First-principles data

compound	symmetry	method	mean surface energy of the equilibrium shape [J/m²]	share of the equilibrium shape on its main form of face [%]	flatness of the equilibrium shape	elongation of the equilibrium shape	sphericity of the equilibrium shape	formation energy of a 5 nm particle [eV per atom]
tetragonal La3RuSbSiO2Br	P4/nmm	r²SCAN+rVV10	0.58	67	4.33	1	0.67	-2.218